Task: estimate the r2SCAN result for a nearest-neighbor Ta_Hf–Al_Hf pair in ferroelectric orthorhombic hafnium oxide (remark: the host may rearrange around Al_Hf(+1)).
Answer: binding energy of the complex (energy cost of separating the pair) for Al_Hf[+1] + Ta_Hf[+1] → (Al_Hf–Ta_Hf)[+2] 0.20 eV

Q: What does r2SCAN with HSE06 band edges give for Nᵢ in c-boron nitride (in the growth limit that most favours this defect)?
A: The energy of formation for net charge +1 with the electron chemical potential at the VBM is 8.75 eV, the energy of formation for net charge 0 with the electron chemical potential at the VBM is 9.90 eV and the energy of formation for net charge -1 with the electron chemical potential at the VBM is 13.72 eV.

Q: What does r2SCAN give for CuLi₄NBr₂ (space group Immm, no. 71)?
A: The electron density-of-states effective mass is 0.54 m0, the N_c at room temperature is 1e+19 per cm³, the energy difference between the first and second conduction bands is 1.49 eV, the effective mass of a hole (m*_h) is 1.2 m0, the m*_DOS,h is 8.5 m0 and the valence band effective density of states N_v at room temperature is 6.2e+20 per cm³.

Q: What does r2SCAN+U give for scandium vanadium oxide (Sc₇V₉O₂₄) (space group P1, no. 1)?
A: The net magnetization is 0.45 μB per atom.